Calculated properties

When Tl3CoBr6 (Cmc21, No. 36) is calculated with r2SCAN+U+rVV10, the magnetisation is 0.081 T and the spin polarisation at Fermi level is 5 %.